ZnInAlS<sub>4</sub> in I-4 | r2SCAN meta-GGA | max. EO coefficient r<sub>ij</sub>: 3.15 pm/V | (n³r)_max: 36.2 pm/V | maximum n³r/ε with ε along the applied field: 4.34 pm/V
Rh<sub>4</sub>PdPt<sub>3</sub> in C2/m | r2SCAN meta-GGA | C44: 119 GPa | C55: 97.0 GPa | C66: 131 GPa | C15: -38.9 GPa | C35: 20.9 GPa
BaCrS2 in P4/nmm | r2SCAN meta-GGA | bulk modulus K: 56 GPa
Pt4AlGa3Ge4 in P-43m | PET-MAD-S 1.6 (machine-learned potential) | bulk modulus K: 114 GPa
MgMoIr<sub>2</sub> in P4/mmm | r2SCAN meta-GGA | C11: 435 GPa | C12: 87.4 GPa | C13: 151 GPa | C33: 257 GPa | C44: 151 GPa | C66: 108 GPa
GdCr<sub>2</sub>Si<sub>2</sub> in I4/mmm | r2SCAN meta-GGA | distance between nearest silicon atoms: 2.40 Å | shortest Cr–Si bond length: 2.49 Å | shortest Gd–Si bond length: 3.08 Å
NaSrTeI in R3m, on the lattice of NaCaTeI | DFT (PBEsol) | theoretical band gap: 2.26 eV
rubidium superoxide in Immm | r2SCAN meta-GGA | E above hull: 0.0 meV/atom | cohesive energy (E<sub>coh</sub>): 3.08 eV atom⁻¹ | crystallographic density D<sub>x</sub>: 3.31 g cm⁻³; vs observed: RbO2 (I4/mmm): density 3.05 g/cm³
ScPd4Ag3 in I4/mmm | r2SCAN meta-GGA | ΔE<sub>f</sub>: -0.41 eV atom⁻¹
Hf<sub>5</sub>MoIn<sub>2</sub> in I4/mmm | r2SCAN meta-GGA | g(E<sub>F</sub>): 0.64 per eV per atom
NdAuPb in P63/mmc | r2SCAN meta-GGA | ΔE<sub>f</sub>: -0.70 eV atom⁻¹
Mg<sub>4</sub>Ga<sub>5</sub>Al<sub>2</sub> in P2/m | r2SCAN meta-GGA | average Bader volume of Mg: 6.5 Å^3 | average Bader volume of Ga: 25.9 Å^3 | average Bader volume of Al: 22.7 Å^3
ordered YTa<sub>0.5</sub>Nb<sub>0.5</sub>Ge in P-4m2 | r2SCAN meta-GGA | V/N: 21.2 Å³ per atom
MnTa2Se5 in Cmcm | HSE06 hybrid DFT | theoretical band gap: 0.00 eV
Mg<sub>5</sub>PdAl in P4/mmm | revTPSS | theoretical band gap: 0.00 eV
L21 Ru<sub>2</sub>FeSn(100) surface, top layer half a layer of Ru, then FeSn | r2SCAN meta-GGA | sphere-integrated magnetisation of the outermost ruthenium atoms: 1.00 Bohr magnetons | sphere-integrated magnetisation of the outermost iron atoms: 3.28 Bohr magnetons
GdTi<sub>2</sub>O<sub>5</sub> in Pbam | r2SCAN meta-GGA | average gadolinium spin moment with its induced spin polarisation included: 6.98 Bohr magnetons
AgIn<sub>2</sub>Ga<sub>2</sub> in P4/mbm | r2SCAN meta-GGA | volume-specific absorption cross-section σ<sub>abs</sub>/V of a small sphere in H₂O (400–700 nm): 5.9 μm²/μm³ | volume-specific absorption cross-section σ<sub>abs</sub>/V of a small sphere in H₂O (700–1350 nm): 1.3 μm²/μm³
TiCo<sub>2</sub>Ga in Fm-3m | DFT (PBEsol) | frequency of the lowest Γ-point optical mode (negative values denote imaginary frequencies): 220.6 cm^-1
BiCu<sub>2</sub>O<sub>2</sub>(PO<sub>4</sub>) in Pnma, at 300 K | r2SCAN meta-GGA | 50% quantile of the κ<sub>L</sub>-weighted phonon frequency distribution for a 100 nm grain size: 81 cm^-1 | 90% quantile of the κ<sub>L</sub>-weighted phonon frequency distribution for a 100 nm grain size: 349 cm^-1
hexagonal cesium cadmium bromide, H<sub>i</sub> center, in the growth that favours it most | r2SCAN+rVV10 with HSE06 band edges | defect formation energy E^f for a mid-gap Fermi level: 1.88 eV
hafnium silicon niobium oxide glass (Hf<sub>0.5</sub>Si<sub>0.4</sub>Nb<sub>0.1</sub>O<sub>2.05</sub>) | r2SCAN+rVV10 (remark: a learned potential made the glass; this method failed its lab check; its conductivities tend to be low) | AF thermal conductivity at 100 K: 0.346 W/mK | AF thermal conductivity at 150 K: 0.465 W/mK | AF thermal conductivity at 200 K: 0.552 W/mK | AF thermal conductivity at 250 K: 0.616 W/mK | AF thermal conductivity at 400 K: 0.730 W/mK | AF thermal conductivity at 500 K: 0.770 W/mK
Sr<sub>2</sub>PdGaN in P2<sub>1</sub>/m | r2SCAN meta-GGA | size of the N NMR quadrupolar coupling C<sub>Q</sub>: 1.06 MHz | max. NQR freq. (N): 0.904 MHz
LaCu<sub>3</sub>O<sub>6</sub> in P2<sub>1</sub>/m | r2SCAN meta-GGA | theoretical band gap: 0.86 eV